Simulation summary

DFT (r2SCAN) run on Ag₃(NO₃)₂(SCN) (P1̄) finished: E_hull = 654 meV/atom, cohesive energy Ec = 3.77 eV per atom, density = 4.33 g/cm3; vs experiment: density 4.4 g/cm³ (single crystal, X-ray density, X-ray diffraction)
DFT (r2SCAN) run on Nb (Fddd) finished: computed bandgap = 0.00 eV; vs experiment: Nb (Im-3m): band gap 0 eV (a metal, no gap)
DFT (r2SCAN) run on hexagonal DyPdAl finished: mean atomic volume = 19.7 Å^3/atom
r2SCAN+rVV10 with HSE06 band edges run on CsRbPtH₂ (R3m) (remark: only lower bounds) finished: n-type doping limit below the CBM = -0.26 eV
DFT (r2SCAN) run on Sc₆SiTe₅ (C2/m) finished: computed bandgap = 0.00 eV
r2SCAN+U and HSE06 run on Cs₇Ni₄F₁₅ (P2₁/c) finished: clamped-ion dielectric permittivity ε(∞) = 2.33, ionic dielectric constant = 4.20, index of refraction = 1.53, Δn = 0.009, reflectance in the transparent region below the gap = 0.043, electronic polarizability volume = 36.0 Å³ per formula unit
DFT (PBEsol) run on HfZrSbAs (P3̄m1), Zn_As (next to 6 Zr), 1 in 8 finished: density of states within about 0.4 eV of the Fermi energy = 0.410 states/eV per atom
hybrid DFT (HSE06) run on ZnIrF₆ (R3̄) finished: clamped-ion dielectric permittivity ε(∞) = 2.67, index of refraction = 1.63, Δn = 0.026, reflectance in the transparent region below the gap = 0.058, electronic polarizability volume = 8.47 Å³ per formula unit
DFT (r2SCAN) run on CaLa₂Cu (Cmcm) finished: E_f = -0.02 eV per atom
DFT (r2SCAN) run on Ti₂Nb₄Mo₃ (P3̄m1) finished: average Bader volume of Ti = 11.2 Å³, average Bader volume of Nb = 17.2 Å³, average Bader volume of Mo = 19.9 Å³
DFT (r2SCAN) run on (111̄) Pb₃(PO₄)₂ surface (C2/c), terminated by O over PbO₃, from the bulk band edges finished: CBM depth below vacuum = 3.12 eV
DFT (r2SCAN) run on (101) Rh2O3(II)-type Al₂O₃ surface, terminated by O over Al finished: outward relaxation of surface O atoms relative to the slab center = -0.37 angstrom
DFT (r2SCAN) run on Sr₇Ge₆ (Pnma) finished: shear modulus G = 25.9 GPa, Young's modulus E = 62.9 GPa, Poisson's coefficient ν = 0.22, density = 4.41 g/cm3, bulk modulus −V(∂P/∂V) = 36.6 GPa, elastic anisotropy (universal index) = 0.23
r2SCAN+rVV10 run on Mg₄Pd₃CuGeSb₃ (R3m) finished: bulk modulus K = 89 GPa
r2SCAN+rVV10 run on Ge₇Se₆₈S₂₅ glass (at.%) (remark: a learned potential made the glass) finished: electronic contribution to the dielectric constant = 6.38, static dielectric constant = 7.41
hybrid DFT (HSE06) run on Tb₃BiO₆ (Ia3̄) finished: E_f = -3.01 eV per atom
DFT (r2SCAN) run on Y2Cu6Al (P-3m1) finished: avg. Bader charge (Y) = 1.67 e, avg. Bader charge (Cu) = -0.68 e, avg. Bader charge (Al) = 0.73 e
r2SCAN+U run on Zn₂CrTa₂O₈ (C2/c) finished: me*[010] = 2.7 m0, electron effective mass me* along the c direction = 3.7 m0, conduction-band effective mass along a = 12 m0
r2SCAN+U run on MgCoF4 (I41md) finished: E_hull = 2 meV/atom, density = 3.91 g/cm3
HSE06 + spin-orbit coupling run on Mg₂ZnP₂ (P3m1), mobile electrons finished: max. power factor/τ (T = 300 K) = 16 ×10¹⁰ W/(m K² s), max. power factor/τ (T = 600 K) = 50 ×10¹⁰ W/(m K² s), max. power factor/τ (T = 900 K) = 91 ×10¹⁰ W/(m K² s)
DFT (r2SCAN) run on BaCaTiO₄ (P2₁/c) finished: density = 4.28 g/cm3, ΔE vs. competing phases = 68 meV/atom, cohesive energy Ec = 6.16 eV per atom
QSGW with the vertex run on cubic BaZrO3 (Pm-3m), on the r2SCAN structure finished: computed minimum vertical gap between the valence and conduction bands = 6.24 eV; vs experiment: smallest direct gap 5.3 eV (cubic perovskite, Γ-Γ)
r2SCAN+rVV10 run on Cs₂PtICl₃ (Amm2) finished: electron effective mass me* along the c direction = 0.47 m0, me*[010] = 0.78 m0, conduction-band effective mass along a = 11 m0
DFT (r2SCAN) run on Ca₄Mg₄Fe₃H₂₂ (P4̄3m) (remark: without LO-TO splitting) finished: ω_max(Γ) = 1894 cm^-1
DFT (r2SCAN) run on AgCuSe₃ (C2/c) finished: ρλ figure of merit along the worst transport axis = 52.4 ×10⁻¹⁶ Ω m²
r2SCAN+rVV10 shifted to the HSE06 gap run on GdBiOSe₂ (P4/nmm) finished: long-wavelength refractive index = 3.84, clamped-ion dielectric permittivity ε(∞) = 14.8, optical constant n at 589 nm = 3.76, long-wavelength birefringence = 1.245, birefringence at a wavelength of 589 nm = 0.717, optical absorption edge at 1 μm⁻¹ (direct transitions only) = 1.02 eV
DFT (r2SCAN) run on RhPd₂Sn₂ (Cmc2₁) finished: ħω_p (intraband, unscreened) = 3.90 eV, minimum Drude plasma frequency over polarization directions = 2.55 eV, first (lowest) plasmon energy = 13.40 eV, Q_LSP (−ε′/ε″) at 633 nm = 0.01, solar absorptance of an opaque sample = 43 %, daylight transmittance of a 10 nm film = 25 %
r2SCAN + spin-orbit coupling run on MnFeZn2 (Cmmm) finished: spin magnetization = 1.28 T
DFT (r2SCAN) run on Ag₇O₈(NO₃) (Fmm2) finished: interband imaginary permittivity ε″ at 3 eV = 4.9, interband imaginary permittivity ε″ at 5 eV = 1.5
PET-MAD-S 1.6+D3(BJ) (machine-learned potential) run on NaCl-type KBr, -1.5% uniaxial strain along [111] finished: strain energy Es = 0.364 meV/atom, σ (uniaxial, tension positive) = -0.222 GPa
r2SCAN+rVV10 run on Si₀.₃₁Al₀.₂₉B₀.₂₉La₀.₁₁O₀.₆₉N₀.₆₄ glass (remark: a learned potential made the glass) finished: harmonic heat capacity at 500 K = 0.827 J/g·K, harmonic heat capacity at 600 K = 0.883 J/g·K
DFT (r2SCAN) run on LiNi6Si6 (P6/mmm) finished: width of the photon-energy range with hyperbolic dispersion = 0.00 eV, avg. Im ε_inter for λ from 800 to 2500 nm = 33